1. NiHf$_2$Si$_2$ (space group C2/m), biaxially strained by +2.4% in the (001) plane: r2SCAN meta-GGA theoretical band gap E$_g$ 0.00 eV
2. ZnSn2O5 (space group Cmcm): r2SCAN meta-GGA theoretical band gap E$_g$ 1.63 eV
3. ZnCsSbCl$_6$ (space group P312): DFT-LDA theoretical band gap E$_g$ 3.24 eV
4. InY$_2$RbS$_4$ (space group P$\bar{6}$m2), (11$\bar{2}$0)-plane biaxial strain: +2%, cell clamped out of plane: HSE06 hybrid DFT theoretical band gap E$_g$ 2.41 eV
5. ZnBi$_2$Se$_4$ (space group C2/m): HSE06 hybrid DFT theoretical band gap E$_g$ 1.48 eV
6. Zr$_3$SiC$_2$ (space group P6$_3$/mmc): HSE06 hybrid DFT theoretical band gap E$_g$ 0.00 eV
7. MnNi$_2$SbO$_6$ (space group P1): HSE06 hybrid DFT theoretical band gap E$_g$ 2.44 eV
8. RhNbGe (space group Pnma): HSE06 hybrid DFT theoretical band gap E$_g$ 0.00 eV
9. AuSc$_2$Si$_2$ (space group C2/m): r2SCAN meta-GGA theoretical band gap E$_g$ 0.00 eV
10. Pt$_4$Sc$_2$GeSi (space group Amm2): r2SCAN meta-GGA theoretical band gap E$_g$ 0.00 eV
11. VTi$_2$GaO$_8$ (space group Pmma): HSE06 hybrid DFT theoretical band gap E$_g$ 2.86 eV
12. VGaO$_4$ (space group P2$_1$2$_1$2$_1$): r2SCAN meta-GGA theoretical band gap E$_g$ 3.79 eV
13. HgPdTl$_2$F$_6$ (space group C2/m): PBEsol0 theoretical band gap E$_g$ 3.68 eV
14. In$_3$ScTe$_6$ (space group R3): M08-SO theoretical band gap E$_g$ 1.88 eV
15. TaBiPb$_2$O$_6$ (space group C2/m), biaxially strained by -1% in the (100) plane: HSE06@PBE theoretical band gap E$_g$ 2.69 eV
16. InCuBa$_2$O$_3$S (space group P4/nmm): HSE06 hybrid DFT theoretical band gap E$_g$ 1.73 eV